Simulation summary

C5H5NTe3 in P-1, at 4.5 GPa | rVV10 | lattice parameter along the a axis 4.092 Å | lattice parameter b 6.822 Å | c-axis lattice parameter 13.06 Å | ρ 4.366 g/cm³ | nearest-neighbor distance averaged over all atoms 1.417 Å | smallest first-neighbour distance of nitrogen 1.385 Å
a-Al40O60, oxygen-site hydrogen (H_O) | HSE (remark: this method failed its lab check; a learned potential made the glass) | site-to-site standard deviation of the ε(+1/0) transition level relative to the valence band maximum 0.51 eV | site-to-site standard deviation of the ε(0/-1) transition level relative to the valence band maximum 0.37 eV | site-to-site standard deviation of the ε(+1/-1) transition level relative to the valence band maximum 0.39 eV